At the DFT (r2SCAN) level, ZnInF4 (P1, triclinic) shows a mean net atomic charge of Zn from Bader analysis of 1.52 e, a mean net atomic charge of In from Bader analysis of 1.57 e and a mean net atomic charge of F from Bader analysis of -0.77 e. At the DFT (r2SCAN) level, Ca2Fe2C3 (C2/m, monoclinic) shows a mean net atomic charge of Ca from Bader analysis of 1.38 e, a mean net atomic charge of Fe from Bader analysis of 0.58 e and a mean net atomic charge of C from Bader analysis of -1.31 e. At the r²SCAN+rVV10 level, C10H17Cl4N3V (P-1, triclinic) shows a mean net atomic charge of N from Bader analysis of -1.16 e, a mean net atomic charge of H from Bader analysis of 0.09 e, a mean net atomic charge of V from Bader analysis of 1.86 e, a mean net atomic charge of C from Bader analysis of 0.19 e and a mean net atomic charge of Cl from Bader analysis of -0.46 e. According to r²SCAN+U, MgFe(SeO4)2 (I-4m2, tetragonal) has a mean net atomic charge of Mg from Bader analysis of 1.81 e, a mean net atomic charge of Fe from Bader analysis of 1.60 e, a mean net atomic charge of Se from Bader analysis of 2.98 e and a mean net atomic charge of O from Bader analysis of -1.17 e. At the DFT (r2SCAN) level, TaNb3Ga2 (Cmmm) shows a mean net atomic charge of Ta from Bader analysis of 0.14 e, a mean net atomic charge of Nb from Bader analysis of 0.48 e and a mean net atomic charge of Ga from Bader analysis of -0.79 e. At the DFT (r2SCAN) level, AgBi2F11 (Ibam, orthorhombic) shows a mean net atomic charge of Ag from Bader analysis of 1.16 e, a mean net atomic charge of Bi from Bader analysis of 2.94 e and a mean net atomic charge of F from Bader analysis of -0.64 e. At the DFT (r2SCAN) level, potassium tetrafluorobromate(III) (KBrF4) (I4/mcm, tetragonal) shows a mean net atomic charge of K from Bader analysis of 0.92 e, a mean net atomic charge of Br from Bader analysis of 1.53 e and a mean net atomic charge of F from Bader analysis of -0.61 e. According to DFT (r2SCAN), Ac2MgMnS6 (P21/c) has a mean net atomic charge of Mg from Bader analysis of 1.70 e, a mean net atomic charge of Mn from Bader analysis of 1.39 e, a mean net atomic charge of Ac from Bader analysis of 2.12 e and a mean net atomic charge of S from Bader analysis of -1.22 e. According to r²SCAN+rVV10, Nb2PtSe2S4 (C2/m, monoclinic) has a mean net atomic charge of Pt from Bader analysis of 0.06 e, a mean net atomic charge of Nb from Bader analysis of 1.86 e, a mean net atomic charge of Se from Bader analysis of -0.43 e and a mean net atomic charge of S from Bader analysis of -0.73 e. At the r²SCAN+U level, NaAgPuCl5 (C2/c, monoclinic) shows a mean net atomic charge of Na from Bader analysis of 0.90 e, a mean net atomic charge of Ag from Bader analysis of 0.61 e, a mean net atomic charge of Pu from Bader analysis of 2.07 e and a mean net atomic charge of Cl from Bader analysis of -0.72 e. According to DFT (r2SCAN), HfZrPd2Au2In2 (P-4m2, tetragonal) has a mean net atomic charge of Hf from Bader analysis of 1.78 e, a mean net atomic charge of Zr from Bader analysis of 1.70 e, a mean net atomic charge of Pd from Bader analysis of -0.96 e, a mean net atomic charge of Au from Bader analysis of -1.21 e and a mean net atomic charge of In from Bader analysis of 0.43 e. According to DFT (r2SCAN), MnPt4Cu (P21/m) has a mean net atomic charge of Mn from Bader analysis of 1.07 e, a mean net atomic charge of Pt from Bader analysis of -0.35 e and a mean net atomic charge of Cu from Bader analysis of 0.34 e.